First-principles data

* Ta3NiAl2B (Fd-3m, #227): GGA-PBE unit-cell volume 1617 Å³, number of formula units Z 16
* Ti4MnRu3 (P4/mmm, #123): r²SCAN volume of the unit cell (Z = 1) 115.0 Å³